Simulation summary

NiSb (0001) (P63/mmc)/AuSn4 (001) (Ccce); r2SCAN+rVV10; shortest nearest-neighbor distance across the interface 2.46 Å